Simulation summary

cubic Ni2 O7 Tl2 (Fd-3m, No. 227) by r²SCAN -> cell volume V (88 atoms) 937.2 Å³
tetragonal Cu6 Li1 Pt1 (P4/mmm, No. 123) by r²SCAN -> cell volume V (8 atoms) 95.20 Å³, volume per atom 11.90 Å³
Rh2Sb3 (P63/mmc) by GGA-PBE -> cell volume V 215.2 Å³, number of formula units Z 2
rhombohedral Ga7 N5 P2 (R3m, No. 160) by PET-OMat-S (machine-learned potential) -> cell volume V (hexagonal axes) 589.5 Å³, number of atoms in the cell 42
tetragonal Bi1 H1 Mg1 Sr1 (P4/nmm, No. 129) by HSE -> cell volume V 192.9 Å³, number of formula units Z 2, volume per atom 24.11 Å³
trigonal Al2 Ca1 Sn2 (P-3m1, No. 164) by r²SCAN -> cell volume V 131.3 Å³, number of formula units Z 1
BaPbZr2O6 (Imm2) by HSE -> cell volume V (20 atoms) 293.6 Å³, volume per atom 14.68 Å³
ferroelectric LiNbO$_3$ by MACE-MPA-0 (machine-learned potential) -> cell volume V (hexagonal axes) 335.5 Å³, number of formula units Z 6, volume per atom 11.18 Å³
monoclinic K2 Pu1 Sc1 Te4 (P2/m, No. 10) by r2SCAN+rVV10 -> cell volume V (Z = 1) 274.8 Å³
orthorhombic Ag3 La1 Y1 (Cmcm, No. 63) by r²SCAN -> cell volume V 495.8 Å³, number of formula units Z 4
zincblende TiC (F-43m, No. 216) by GGA-PBEsol -> cell volume V (8 atoms) 102.9 Å³
tetragonal Al2 Fe1 Rh1 (I4/mmm, No. 139) by r²SCAN -> cell volume V (Z = 2) 103.7 Å³, volume per atom 12.96 Å³